Simulation summary

According to a calculation of masses (PBEsol's bands fitted to HSE06's, with spin-orbit coupling), BaAg₂S₂ (P3̄m1) has an assured N_v*K* for holes (HSE06) of 1.6 and an assured valence-band density of states effective mass at the HSE06 level of 1.05 mₑ.